{"formula": "tin tungstate (SnWO4)", "sg": "P2₁/c, No. 14", "xc": "r²SCAN", "entropy of lattice vibrations at 50 K [J/(mol K)]": 17.4, "entropy of lattice vibrations at 100 K [J/(mol K)]": 46.8, "entropy of lattice vibrations at 200 K [J/(mol K)]": 100.2, "entropy of lattice vibrations at 298 K [J/(mol K)]": 142.2, "entropy of lattice vibrations at 600 K [J/(mol K)]": 232.2, "entropy of lattice vibrations at 1000 K [J/(mol K)]": 304.8, "measured": "SnWO4 (phase not stated): standard entropy = 151 J/(mol K) (298 K)"}
{"formula": "rubidium metatitanate (Rb2TiO3)", "sg": "Cmce, No. 64", "xc": "r²SCAN", "entropy of lattice vibrations at 50 K [J/(mol K)]": 27.0, "entropy of lattice vibrations at 100 K [J/(mol K)]": 70.2, "entropy of lattice vibrations at 200 K [J/(mol K)]": 136.2, "entropy of lattice vibrations at 298 K [J/(mol K)]": 183.0, "entropy of lattice vibrations at 600 K [J/(mol K)]": 276.0, "entropy of lattice vibrations at 1000 K [J/(mol K)]": 349.8}
{"formula": "Co(C₁₀H₈N₂)(C₂O₄)", "sg": "C2, No. 5", "xc": "r2SCAN+rVV10", "entropy of lattice vibrations at 50 K [J/(mol K)]": 38, "entropy of lattice vibrations at 100 K [J/(mol K)]": 94, "entropy of lattice vibrations at 200 K [J/(mol K)]": 200, "entropy of lattice vibrations at 298 K [J/(mol K)]": 294, "entropy of lattice vibrations at 600 K [J/(mol K)]": 540, "entropy of lattice vibrations at 1000 K [J/(mol K)]": 791}
{"formula": "MnCoAl₂", "sg": "P4/mmm, No. 123", "xc": "r²SCAN", "entropy of lattice vibrations at 50 K [J/(mol K)]": 2.8, "entropy of lattice vibrations at 100 K [J/(mol K)]": 17.2, "entropy of lattice vibrations at 200 K [J/(mol K)]": 56.8, "entropy of lattice vibrations at 298 K [J/(mol K)]": 89.2, "entropy of lattice vibrations at 600 K [J/(mol K)]": 153.6, "entropy of lattice vibrations at 1000 K [J/(mol K)]": 203.6}
{"formula": "Zn₂FeRh₃O₈", "sg": "R3̄m, No. 166", "xc": "r2SCAN+U", "entropy of lattice vibrations at 50 K [J/(mol K)]": 11, "entropy of lattice vibrations at 100 K [J/(mol K)]": 52, "entropy of lattice vibrations at 200 K [J/(mol K)]": 151, "entropy of lattice vibrations at 298 K [J/(mol K)]": 244, "entropy of lattice vibrations at 600 K [J/(mol K)]": 451, "entropy of lattice vibrations at 1000 K [J/(mol K)]": 620}
{"formula": "Ca₈N₄Se", "sg": "F4̄3m, No. 216", "xc": "r²SCAN", "entropy of lattice vibrations at 50 K [J/(mol K)]": 29, "entropy of lattice vibrations at 100 K [J/(mol K)]": 98, "entropy of lattice vibrations at 200 K [J/(mol K)]": 239, "entropy of lattice vibrations at 298 K [J/(mol K)]": 347, "entropy of lattice vibrations at 600 K [J/(mol K)]": 559, "entropy of lattice vibrations at 1000 K [J/(mol K)]": 722}
{"formula": "samarium hydroxide sulfate (Sm(SO4)(OH))", "sg": "P2₁/c, No. 14", "xc": "r²SCAN", "entropy of lattice vibrations at 50 K [J/(mol K)]": 10.4, "entropy of lattice vibrations at 100 K [J/(mol K)]": 36.8, "entropy of lattice vibrations at 200 K [J/(mol K)]": 89.6, "entropy of lattice vibrations at 298 K [J/(mol K)]": 134.4, "entropy of lattice vibrations at 600 K [J/(mol K)]": 236.0, "entropy of lattice vibrations at 1000 K [J/(mol K)]": 324.8}
{"formula": "magnesium orthostannate (Mg2SnO4)", "sg": "Pbam, No. 55", "xc": "r²SCAN", "entropy of lattice vibrations at 50 K [J/(mol K)]": 3.5, "entropy of lattice vibrations at 100 K [J/(mol K)]": 19.6, "entropy of lattice vibrations at 200 K [J/(mol K)]": 67.9, "entropy of lattice vibrations at 298 K [J/(mol K)]": 114.1, "entropy of lattice vibrations at 600 K [J/(mol K)]": 217.7, "entropy of lattice vibrations at 1000 K [J/(mol K)]": 302.4}
{"formula": "Sr₃In₁₁", "sg": "Immm, No. 71", "xc": "r²SCAN", "entropy of lattice vibrations at 50 K [J/(mol K)]": 153, "entropy of lattice vibrations at 100 K [J/(mol K)]": 337, "entropy of lattice vibrations at 200 K [J/(mol K)]": 561, "entropy of lattice vibrations at 298 K [J/(mol K)]": 697, "entropy of lattice vibrations at 600 K [J/(mol K)]": 939, "entropy of lattice vibrations at 1000 K [J/(mol K)]": 1117}
{"formula": "Pb₃ZrTi₂O₉", "sg": "Cm, No. 8", "xc": "r²SCAN", "entropy of lattice vibrations at 50 K [J/(mol K)]": 52, "entropy of lattice vibrations at 100 K [J/(mol K)]": 132, "entropy of lattice vibrations at 200 K [J/(mol K)]": 274, "entropy of lattice vibrations at 298 K [J/(mol K)]": 387, "entropy of lattice vibrations at 600 K [J/(mol K)]": 621, "entropy of lattice vibrations at 1000 K [J/(mol K)]": 806}
{"formula": "Cu₃(SeO₃)₂Br₂", "sg": "C2/m, No. 12", "xc": "r2SCAN+rVV10", "entropy of lattice vibrations at 50 K [J/(mol K)]": 49, "entropy of lattice vibrations at 100 K [J/(mol K)]": 126, "entropy of lattice vibrations at 200 K [J/(mol K)]": 254, "entropy of lattice vibrations at 298 K [J/(mol K)]": 350, "entropy of lattice vibrations at 600 K [J/(mol K)]": 549, "entropy of lattice vibrations at 1000 K [J/(mol K)]": 707}
{"formula": "strontianite (SrCO3)", "sg": "Pnma", "xc": "r²SCAN", "entropy of lattice vibrations at 50 K [J/(mol K)]": 7.0, "entropy of lattice vibrations at 100 K [J/(mol K)]": 28.0, "entropy of lattice vibrations at 200 K [J/(mol K)]": 68.0, "entropy of lattice vibrations at 298 K [J/(mol K)]": 98.0, "entropy of lattice vibrations at 600 K [J/(mol K)]": 163.0, "entropy of lattice vibrations at 1000 K [J/(mol K)]": 219.0, "measured": "standard entropy = 97.1 J/(mol K) (orthorhombic, 298 K)"}
{"formula": "monoclinic potassium erbium tungstate (KErW2O8)", "xc": "r²SCAN", "entropy of lattice vibrations at 50 K [J/(mol K)]": 20, "entropy of lattice vibrations at 100 K [J/(mol K)]": 72, "entropy of lattice vibrations at 200 K [J/(mol K)]": 172, "entropy of lattice vibrations at 298 K [J/(mol K)]": 253, "entropy of lattice vibrations at 600 K [J/(mol K)]": 431, "entropy of lattice vibrations at 1000 K [J/(mol K)]": 575}
{"formula": "LuRhO₃ perovskite", "xc": "r²SCAN", "entropy of lattice vibrations at 50 K [J/(mol K)]": 9.5, "entropy of lattice vibrations at 100 K [J/(mol K)]": 29.5, "entropy of lattice vibrations at 200 K [J/(mol K)]": 70.0, "entropy of lattice vibrations at 298 K [J/(mol K)]": 104.5, "entropy of lattice vibrations at 600 K [J/(mol K)]": 180.0, "entropy of lattice vibrations at 1000 K [J/(mol K)]": 241.0}
{"formula": "SrPtRuO₆", "sg": "P312, No. 149", "xc": "r²SCAN", "entropy of lattice vibrations at 50 K [J/(mol K)]": 18.0, "entropy of lattice vibrations at 100 K [J/(mol K)]": 54.9, "entropy of lattice vibrations at 200 K [J/(mol K)]": 128.7, "entropy of lattice vibrations at 298 K [J/(mol K)]": 190.8, "entropy of lattice vibrations at 600 K [J/(mol K)]": 326.7, "entropy of lattice vibrations at 1000 K [J/(mol K)]": 436.5}
{"formula": "Mn₅Co", "sg": "Cmmm, No. 65", "xc": "r²SCAN", "entropy of lattice vibrations at 50 K [J/(mol K)]": 12.0, "entropy of lattice vibrations at 100 K [J/(mol K)]": 53.4, "entropy of lattice vibrations at 200 K [J/(mol K)]": 132.0, "entropy of lattice vibrations at 298 K [J/(mol K)]": 186.0, "entropy of lattice vibrations at 600 K [J/(mol K)]": 287.4, "entropy of lattice vibrations at 1000 K [J/(mol K)]": 363.0}
{"formula": "CsC₂N₅", "sg": "C2/c, No. 15", "xc": "r²SCAN", "entropy of lattice vibrations at 50 K [J/(mol K)]": 36.8, "entropy of lattice vibrations at 100 K [J/(mol K)]": 82.4, "entropy of lattice vibrations at 200 K [J/(mol K)]": 141.6, "entropy of lattice vibrations at 298 K [J/(mol K)]": 184.0, "entropy of lattice vibrations at 600 K [J/(mol K)]": 279.2, "entropy of lattice vibrations at 1000 K [J/(mol K)]": 365.6}
{"formula": "Ca3BiTe", "sg": "Cmce", "xc": "r2SCAN+rVV10", "entropy of lattice vibrations at 50 K [J/(mol K)]": 32.0, "entropy of lattice vibrations at 100 K [J/(mol K)]": 85.0, "entropy of lattice vibrations at 200 K [J/(mol K)]": 159.5, "entropy of lattice vibrations at 298 K [J/(mol K)]": 206.5, "entropy of lattice vibrations at 600 K [J/(mol K)]": 292.5, "entropy of lattice vibrations at 1000 K [J/(mol K)]": 355.5}
{"formula": "Ba₄Au₃Si₂₀", "sg": "Pm3̄n, No. 223", "xc": "r²SCAN", "entropy of lattice vibrations at 50 K [J/(mol K)]": 94, "entropy of lattice vibrations at 100 K [J/(mol K)]": 254, "entropy of lattice vibrations at 200 K [J/(mol K)]": 545, "entropy of lattice vibrations at 298 K [J/(mol K)]": 767, "entropy of lattice vibrations at 600 K [J/(mol K)]": 1204, "entropy of lattice vibrations at 1000 K [J/(mol K)]": 1539}
{"formula": "ordered ZrBr₁.₅Cl₁.₅", "sg": "P6̄2m, No. 189", "xc": "r2SCAN+rVV10", "entropy of lattice vibrations at 50 K [J/(mol K)]": 26.8, "entropy of lattice vibrations at 100 K [J/(mol K)]": 63.2, "entropy of lattice vibrations at 200 K [J/(mol K)]": 118.0, "entropy of lattice vibrations at 298 K [J/(mol K)]": 154.4, "entropy of lattice vibrations at 600 K [J/(mol K)]": 222.0, "entropy of lattice vibrations at 1000 K [J/(mol K)]": 272.4}
{"formula": "delafossite LuAgO2", "sg": "R-3m", "xc": "r²SCAN", "entropy of lattice vibrations at 50 K [J/(mol K)]": 18.4, "entropy of lattice vibrations at 100 K [J/(mol K)]": 43.2, "entropy of lattice vibrations at 200 K [J/(mol K)]": 83.2, "entropy of lattice vibrations at 298 K [J/(mol K)]": 114.0, "entropy of lattice vibrations at 600 K [J/(mol K)]": 176.8, "entropy of lattice vibrations at 1000 K [J/(mol K)]": 226.4}
{"formula": "PrV₂O₆(IO₃)", "sg": "Pbcm, No. 57", "xc": "r²SCAN", "entropy of lattice vibrations at 50 K [J/(mol K)]": 21, "entropy of lattice vibrations at 100 K [J/(mol K)]": 75, "entropy of lattice vibrations at 200 K [J/(mol K)]": 183, "entropy of lattice vibrations at 298 K [J/(mol K)]": 270, "entropy of lattice vibrations at 600 K [J/(mol K)]": 460, "entropy of lattice vibrations at 1000 K [J/(mol K)]": 616}
{"formula": "C15 NbCo₂", "sg": "Fd3̄m, No. 227", "xc": "r²SCAN", "entropy of lattice vibrations at 50 K [J/(mol K)]": 5.4, "entropy of lattice vibrations at 100 K [J/(mol K)]": 24.0, "entropy of lattice vibrations at 200 K [J/(mol K)]": 60.9, "entropy of lattice vibrations at 298 K [J/(mol K)]": 87.3, "entropy of lattice vibrations at 600 K [J/(mol K)]": 137.4, "entropy of lattice vibrations at 1000 K [J/(mol K)]": 175.2, "measured": "standard entropy = 22 cal/(mol K) (298 K)"}
{"formula": "Sr₂MgSb₂", "sg": "Cmc2₁, No. 36", "xc": "r2SCAN+rVV10", "entropy of lattice vibrations at 50 K [J/(mol K)]": 32.5, "entropy of lattice vibrations at 100 K [J/(mol K)]": 85.5, "entropy of lattice vibrations at 200 K [J/(mol K)]": 159.5, "entropy of lattice vibrations at 298 K [J/(mol K)]": 206.5, "entropy of lattice vibrations at 600 K [J/(mol K)]": 292.0, "entropy of lattice vibrations at 1000 K [J/(mol K)]": 355.5}